Computed values

r²SCAN run on PbFCl-type SrClF, for T = 300 K finished: lattice thermal conductivity within one 100 nm grain (a) = 3.2 W/(m K), lattice thermal conductivity within one 100 nm grain (b) = 3.2 W/(m K), lattice thermal conductivity within one 100 nm grain (c) = 1.7 W/(m K)
r²SCAN run on KPd2O3 (space group #166), for T = 300 K finished: lattice thermal conductivity within one 100 nm grain (a) = 7.8 W/(m K), lattice thermal conductivity within one 100 nm grain (b) = 7.8 W/(m K), lattice thermal conductivity within one 100 nm grain (c) = 1.8 W/(m K)
r²SCAN run on stannite CuZn2InSe4, for T = 300 K finished: lattice thermal conductivity within one 100 nm grain (a) = 3.9 W/(m K), lattice thermal conductivity within one 100 nm grain (b) = 3.9 W/(m K), lattice thermal conductivity within one 100 nm grain (c) = 3.6 W/(m K)
r²SCAN run on Zr2NiRuBi2 (space group #122), for T = 600 K finished: lattice thermal conductivity within one 100 nm grain (a) = 3.5 W/(m K), lattice thermal conductivity within one 100 nm grain (b) = 3.5 W/(m K), lattice thermal conductivity within one 100 nm grain (c) = 3.3 W/(m K)
r2SCAN+U run on eskolaite (Cr2O3), for T = 300 K finished: lattice thermal conductivity within one 100 nm grain (a) = 24 W/(m K), lattice thermal conductivity within one 100 nm grain (b) = 24 W/(m K), lattice thermal conductivity within one 100 nm grain (c) = 28 W/(m K)
r2SCAN+U run on brannerite-type MnV2O6 (space group #12), for T = 300 K finished: lattice thermal conductivity within one 100 nm grain (a) = 2.7 W/(m K), lattice thermal conductivity within one 100 nm grain (b) = 5.7 W/(m K), lattice thermal conductivity within one 100 nm grain (c) = 2.7 W/(m K)
r2SCAN+rVV10 run on KMgSb (space group #129), for T = 300 K finished: lattice thermal conductivity within one 100 nm grain (a) = 3.8 W/(m K), lattice thermal conductivity within one 100 nm grain (b) = 3.8 W/(m K), lattice thermal conductivity within one 100 nm grain (c) = 1.3 W/(m K)
r²SCAN run on In2RhS4 (space group #74), for T = 300 K (remark: metallic, and in good metals electrons carry most of the heat; the lattice part leaves out scattering by electrons, so may be too high) finished: lattice thermal conductivity within one 100 nm grain (a) = 2.3 W/(m K), lattice thermal conductivity within one 100 nm grain (b) = 2.4 W/(m K), lattice thermal conductivity within one 100 nm grain (c) = 1.9 W/(m K)
r2SCAN+rVV10 run on CrSbS3 (space group #62), for T = 600 K finished: lattice thermal conductivity within one 100 nm grain (a) = 0.88 W/(m K), lattice thermal conductivity within one 100 nm grain (b) = 3.4 W/(m K), lattice thermal conductivity within one 100 nm grain (c) = 0.70 W/(m K)
r²SCAN run on ordered Mg0.5Zn0.5F2 (space group #30), for T = 600 K finished: lattice thermal conductivity within one 100 nm grain (a) = 2.9 W/(m K), lattice thermal conductivity within one 100 nm grain (b) = 2.8 W/(m K), lattice thermal conductivity within one 100 nm grain (c) = 3.1 W/(m K)
r²SCAN run on Sr2PtSnO6 (space group P21/c), at 600 K finished: lattice thermal conductivity within one 100 nm grain (a) = 1.9 W/(m K), lattice thermal conductivity within one 100 nm grain (b) = 1.9 W/(m K), lattice thermal conductivity within one 100 nm grain (c) = 1.9 W/(m K)
r²SCAN run on SrMg2V2O8 (space group #110), for T = 300 K finished: lattice thermal conductivity within one 100 nm grain (a) = 1.4 W/(m K), lattice thermal conductivity within one 100 nm grain (b) = 1.4 W/(m K), lattice thermal conductivity within one 100 nm grain (c) = 2.1 W/(m K)